crystal  space group  case  method  remark  result
CePrBr₅  P2₁/m, no. 11  -  r2SCAN+rVV10  -  electron effective mass 12.00 m_e
CaMgPd  P6̄2m, no. 189  -  r²SCAN  -  permittivity at 633 nm (ε1) -13; permittivity at 633 nm (ε2) 7.9
CaAgMgF₆  P4₂nm, no. 102  -  r²SCAN  -  mean field temperature 26 K; Curie Weiss temperature -25 K; magnon bandwidth 14 meV; fastest magnon speed 9.9 km/s
MgZnS₂  Pmc2₁, no. 26  hole transport  r2SCAN+SOC  -  Seebeck coefficient at 600 K (doping 1e+18 per cm³) 729 μV/K; Seebeck coefficient at 600 K (doping 1e+19 per cm³) 531 μV/K; Seebeck coefficient at 600 K (doping 1e+20 per cm³) 335 μV/K; Seebeck coefficient at 600 K (doping 1e+21 per cm³) 154 μV/K
tetragonal Zr₂Fe  -  -  r²SCAN  -  unscreened plasma energy of free electrons 3.44 eV; least unscreened plasma energy over polarisations 3.27 eV; lowest plasmon 17.13 eV; plasmonic quality −ε1/ε2 at 633 nm 0.24; sunlight absorbed by an opaque piece 36 %; daylight through a 10 nm film 21 %
Mn₃Zn₁₁  Cmmm, no. 65  gap: HSE06, wavelength: 365, period: 100, width: 30, height: 150  Meep, on r2SCAN  -  wire-grid extinction ratio at 365 nm 31.8 dB; wire-grid transmittance at 365 nm 71 %
HfZrO₄  Pc, no. 7  Al substitutional on Zr paired with a Ta substitutional on Hf, alloy with ordered site occupancy  HSE  some electrons of Al_Zr–Ta_Hf(-3) may be the host's own  net spin moment (charge -3) 1 μB
Sr₂Cu₂Sn₃  Cmcm, no. 63  -  r²SCAN  -  interband ε2 (0.5 eV) 27; interband ε2 (0.75 eV) 21; interband ε2 (1 eV) 14; interband ε2 (1.25 eV) 9.8; interband ε2 (1.5 eV) 14; interband ε2 (2 eV) 21